First-principles data

LaPd5As2 (Immm, orthorhombic) was studied in DFT-r2SCAN, where its electrons per atom (filled shells, La 5d) equals 2.0, its band centre from the Fermi level (filled shells, La 5d) equals -2.80 eV, its electrons per atom (filled shells, La 4f) equals 0.2, its band centre from the Fermi level (filled shells, La 4f) equals -2.08 eV, its electrons per atom (filled shells, Pd 4d) equals 9.2 and its band centre from the Fermi level (filled shells, Pd 4d) equals -3.09 eV.
Within r²SCAN with HSE06 band edges, a platinum monovacancy (V_Pt) in PtSnTe (Pca2_1, orthorhombic) (optimal growth conditions for forming the defect) is found to have a formation energy with Fermi level at valence band top (charge 0) of 1.96 eV, a formation energy with Fermi level at valence band top (charge -1) of 2.39 eV and a formation energy with Fermi level at valence band top (charge -2) of 2.85 eV.
Within DFT-r2SCAN, PrPtSn (Pnma) is found to have a resistivity times mean free path along worst axis of 33.4 ×10⁻¹⁶ Ω m².
Sb2Te2Se (0001) on top of GaAs (111)A, lattice match 2 was studied in r²SCAN+rVV10 with HSE06 band edges, where its valence offset (film less substrate) equals -0.361 eV and its conduction offset (film less substrate) equals -1.46 eV.
HfTa2C3 (Immm, orthorhombic) was studied in PBEsol + SOC, where its resistivity rise at 300 K equals 0.43 % per K, its resistivity at 77 K equals 2.1 μΩ cm, its resistivity of 8nm wire along best of three axes at 300 K equals 21 μΩ cm, its current weighted mean free path at 300 K equals 6.1 nm, its Drude lifetime at 300 K equals 6.9 fs and its electronic thermal conductivity by Wiedemann Franz at 300 K equals 46 W/(m K).
Within DFT-r2SCAN, V3Si2O8(010) surface (Cmce, orthorhombic) is found to have a surface energy of 1.9 J/m².
In the lab, Hg2OCl (C2/c) shows a density of 9.31 g/cm³ (terlinguaite, X-ray). Hg2OCl (C2/c) was studied in r²SCAN+rVV10, where its energy above hull equals 52 meV/atom, its cohesive energy equals 1.96 eV/atom, its density equals 8.48 g/cm³ and its formation energy with spin-orbit coupling equals -0.547 eV/atom.
Within DFT-r2SCAN, IrPtGa2 (P4/mmm) is found to have an electrons per atom (filled shells, Ga 4p) of 2.2 and a band centre from the Fermi level (filled shells, Ga 4p) of -5.46 eV.
NbNi6Ga (P-6m2, hexagonal) was studied in DFT-r2SCAN, where its states at the Fermi level per eV per atom of its element (Nb 4d) equals 0.63, its states at the Fermi level per eV per atom of its element (Ni 3d) equals 0.37, its states at the Fermi level per eV per atom of its element (Ga 4s) equals 0.016 and its states at the Fermi level per eV per atom of its element (Ga 4p) equals 0.23.
AgBi2 (C2/m) was studied in r²SCAN+rVV10, where its reflectance (450 nm) equals 70 %, its reflectance (550 nm) equals 73 %, its reflectance (633 nm) equals 76 % and its reflectance (650 nm) equals 76 %.
Within DFT-r2SCAN, Hf4ZnGa (P4/mcc, tetragonal) is found to have a lattice constant a of 6.728 Å, a lattice constant c of 5.160 Å, a density of 12.07 g/cm³, a mean distance to the nearest neighbour of 2.764 Å and a shortest distance between two atoms of 2.580 Å.
Within HISS, V4MoAl (P4/mmm, tetragonal) is found to have a lowest optical phonon at the zone centre (negative if imaginary) of 60.69 cm⁻¹.